Computed values

compound  theory  remark  result  experimental value
β-Al0.5Ga1.5O3/β-Al1.5In0.5O3 on β-Al1.5In0.5O3(−201)  a dielectric-dependent hybrid + SOC  this method failed a lab check: barrier for holes  valence-band offset (first layer minus the second layer) 0.085 eV  -
KNbO3/KTa0.75Sb0.25O3 heterostructure (substrate: PrScO3(001))  a dielectric-dependent hybrid + SOC  -  valence-band offset (first layer minus the second layer) 0.351 eV; computed bandgap of the first layer 2.821 eV; computed bandgap of the second layer 3.997 eV  -
Ge/ZnSTe (Te fraction 0.375) heterostructure (substrate: Ge(110))  HSE06 + SOC  -  valence-band offset (first layer minus the second layer) 1.13 eV; computed bandgap of the first layer 0.716 eV; computed bandgap of the second layer 1.99 eV  -
GaAs/ZnSe heterostructure (substrate: AlAs(110))  HSE06 + SOC  -  valence-band offset (first layer minus the second layer) 0.955 eV; computed bandgap of the first layer 1.27 eV; computed bandgap of the second layer 2.30 eV  the interface of GaAs with ZnSe: valence band offset 0.96 eV (GaAs's edge is the higher, (110) face, ZnSe grown on GaAs at 300 °C, XPS)
AlGaN (Al fraction 0.625)/AlN heterostructure (substrate: Al0.5625Ga0.4375N(10−10))  HSE06 + SOC  this method failed a lab check: barrier for holes  valence-band offset (first layer minus the second layer) 0.367 eV  -
β-Al0.75In0.5Ga0.75O3/β-Ga2O3 heterostructure (substrate: β-Ga2O3(−201))  a dielectric-dependent hybrid + SOC  this method failed a lab check: barrier for holes  valence-band offset (first layer minus the second layer) 0.261 eV  -
AlAsP (P fraction 0.9375)/ZnS heterostructure (substrate: AlAs0.0625P0.9375(110))  HSE06 + SOC  -  valence-band offset (first layer minus the second layer) 0.646 eV; computed bandgap of the first layer 2.21 eV; computed bandgap of the second layer 3.14 eV  -
PbZr0.5Ti0.5O3/SrHfO3 on SrHfO3(001)  a dielectric-dependent hybrid + SOC  -  valence-band offset (first layer minus the second layer) 1.262 eV; computed bandgap of the first layer 3.163 eV; computed bandgap of the second layer 6.437 eV  -
In0.3125Al0.6875P0.5625Sb0.4375/In0.5Al0.4375Ga0.0625As on InP(001)  HSE06 + SOC  -  valence-band offset (first layer minus the second layer) 0.237 eV; computed bandgap of the first layer 1.467 eV; computed bandgap of the second layer 1.303 eV  -
GaPSb (Sb fraction 0.875)/CdSSe (Se fraction 0.375) heterostructure (substrate: InP(110))  HSE06 + SOC  -  valence-band offset (first layer minus the second layer) 1.806 eV; computed bandgap of the first layer 0.630 eV; computed bandgap of the second layer 1.755 eV  -
AlN/Al0.0625Ga0.9375N on Al0.0625Ga0.9375N(0001)  HSE06 + SOC  this method failed a lab check: barrier for holes  valence-band offset (first layer minus the second layer) -0.467 eV  -
InAlP (In fraction 0.5)/GaAs0.8125P0.125Sb0.0625 heterostructure (substrate: GaAs(110))  HSE06 + SOC  -  valence-band offset (first layer minus the second layer) -0.809 eV; computed bandgap of the first layer 2.168 eV; computed bandgap of the second layer 1.259 eV  -
β-(In0.125Ga0.875)2O3/β-(In0.25Ga0.75)2O3 heterostructure (substrate: β-(In0.125Ga0.875)2O3(001))  a dielectric-dependent hybrid + SOC  this method failed a lab check: barrier for holes  valence-band offset (first layer minus the second layer) -0.0532 eV  -
Ba0.5Pb0.5TiO3/Sr0.5Pb0.5Zr0.25Sn0.75O3 on Sr0.5Pb0.5Zr0.25Sn0.75O3(001)  a dielectric-dependent hybrid + SOC  -  valence-band offset (first layer minus the second layer) 0.176 eV; computed bandgap of the first layer 2.65 eV; computed bandgap of the second layer 4.33 eV  -
Ba0.5Sr0.5HfO3/BaTiO3 heterostructure (substrate: PrScO3(001))  a dielectric-dependent hybrid + SOC  -  valence-band offset (first layer minus the second layer) -0.780 eV; computed bandgap of the first layer 6.011 eV; computed bandgap of the second layer 3.127 eV  -
AlGaN (Al fraction 0.0625)/AlGaN (Al fraction 0.6875) heterostructure (substrate: Al0.6875Ga0.3125N(10−10))  HSE06 + SOC  this method failed a lab check: barrier for holes  valence-band offset (first layer minus the second layer) 0.554 eV  -